First-principles data

- LiMn2O(PO4)2 [Pnma]: r²SCAN+U free path beyond which half of the heat is carried at 300 K by the Boltzmann equation in r2SCAN+U 23.0 nm, share of the heat-carrying phonons' scattering that is by four-phonon collisions at 300 K by the Boltzmann equation in r2SCAN+U 18.5 %